Formula; Space group; Functional; Ratio of the second-greatest to the greatest of the three principal plasma energies; Share of sunlight that a flat surface absorbs [%]; Transmittance of daylight through a film 10 nm thick [%]; Plasmonic quality −ε1/ε2 at 633 nm; Reflectance at 633 nm [%]; Contrast of the reflectance between polarisations at 633 nm [points]
V7W; Im-3m; DFT-r2SCAN; 0.83; 36; 19; 0.00; 53; 1
Sc4Sb3Se; Cmmm; DFT-r2SCAN; 1; 59; 34; 0.00; 40; 1